formula, symmetry, functional, result
NH4VO2(HPO4), Pca2_1, r2SCAN+rVV10, volume of the conventional unit cell 529.8 Å³; number of atoms in the cell 56
Sn2CdSeTe2, P3m1, PBE, cell volume V (6 atoms) 178.5 Å³
ordered Ba0.5Sr0.5ZrO3, P4/mmm, PBE, volume of the unit cell (10 atoms) 150.1 Å³
Nb2CSi, Pmmn, PET-MAD-S 1.6 (machine-learned potential), cell volume V 112.0 Å³; number of atoms in the cell 8
Nb2SiO7, P4_2/mcm, r2SCAN+rVV10, cell volume (Z = 4) 781.6 Å³
MgSc2ZrO, P4/mmm, HISS, unit cell volume 89.35 Å³; number of atoms in the cell 5
TaNb2HfC4, P3m1, r2SCAN, volume of the conventional unit cell (8 atoms) 109.1 Å³
Pt3Au, Cmmm, PET-OMAD-S (machine-learned potential), cell volume V (Z = 2) 123.6 Å³
ordered Hg0.5Zn0.5SiP2, I-4, PET-MAD-S 1.6+D3(BJ) (machine-learned potential), volume of the unit cell 314.9 Å³; number of atoms in the cell 16
AuAg2Sn4, C2/m, PBEsol, cell volume V (Z = 2) 318.6 Å³; volume per atom 22.75 Å³
cubic BiGaO3, -, optB88-vdW, conventional cell volume 59.96 Å³; number of atoms in the cell 5
chromium gallium carbide (Cr2GaC), P6_3/mmc, OFR2, cell volume V 86.72 Å³; number of atoms in the cell 8